{"compound": "NbAu2(11-20) [P6/mmm] on ZrO2(001) [P4_2/nmc]", "method": "r²SCAN+rVV10", "remark": "this method failed a lab check: work of separation", "work of separation [J/m2]": 1.85}
{"compound": "Sb2Te(0001) [P-3m1] on HfZrO4(001) [P-1] [baddeleyite (001)]", "method": "r²SCAN+rVV10", "remark": "this method failed a lab check: work of separation", "work of separation [J/m2]": 0.432}
{"compound": "Ta2AlC(0001) [P6_3/mmc] on ZnGa2Se4(100) [I-4]", "method": "r²SCAN+rVV10", "remark": "this method failed a lab check: work of separation", "work of separation [J/m2]": 2.28}
{"compound": "YH2(110) [Fm-3m] on TiW(110) [Fd-3m] [bcc (110)]", "method": "r²SCAN+rVV10", "work of separation [J/m2]": 2.06, "shortest distance across the interface [angstrom]": 2.06, "work function of YH2 minus that of TiW [eV]": -2.90}
{"compound": "PaAs2(001) [P4/nmm] on W(110) [Im-3m]", "method": "r²SCAN+rVV10", "work of separation [J/m2]": 3.18, "shortest distance across the interface [angstrom]": 2.50, "work function of PaAs2 minus that of W [eV]": -0.411}
{"compound": "LaCu2(0001) [P6/mmm] on Zr2N2S(0001) [P6_3/mmc]", "method": "r²SCAN+rVV10", "remark": "this method failed a lab check: work of separation", "work of separation [J/m2]": 1.58}
{"compound": "Au(001)/B-ended ReB2(0001) (rhenium diboride type)", "method": "r²SCAN+rVV10", "work of separation [J/m2]": 1.66, "work of adhesion (lesser of the work of separation and twice the metal surface energy) [J/m2]": 1.66, "wetting angle [deg]": 79, "interlayer distance at the interface [angstrom]": 2.15}
{"compound": "CaTiO3(001) [Pnma] on Cu3TaS4(110) [P-43m]", "method": "r²SCAN+rVV10", "work of separation [J/m2]": 0.94, "shortest distance across the interface [angstrom]": 1.90, "interface dipole potential step ΔV [eV]": -0.21}
{"compound": "Fm-3m Au(111) on R-3m NiCl2(0001)", "method": "r²SCAN+rVV10", "remark": "this method failed a lab check: work of separation", "work of separation [J/m2]": 0.405}
{"compound": "HfGeTe4(010) [Cmc2_1] on InGaSb2(100) [P-4m2] [zincblende (110)]", "method": "r²SCAN+rVV10", "work of separation [J/m2]": 0.19, "shortest distance across the interface [angstrom]": 2.80, "interface dipole potential step ΔV [eV]": 0.46}
{"compound": "CaO(100) [Fm-3m] on K2Se3(010) [Cmc2_1]", "method": "r²SCAN+rVV10", "work of separation [J/m2]": 0.437, "shortest distance across the interface [angstrom]": 2.79, "interface dipole potential step ΔV [eV]": 0.381}
{"compound": "InGaP2(112) [P-4m2] [zincblende (110)] on InGaSb2(100) [P-4m2] [zincblende (110)]", "method": "r²SCAN+rVV10", "work of separation [J/m2]": 0.73, "shortest distance across the interface [angstrom]": 2.55, "interface dipole potential step ΔV [eV]": 0.38}